First-principles data

SnHf4O10 [C2/m] by DFT-PBE => cell volume V (30 atoms) 329.3 Å³, volume per atom 10.98 Å³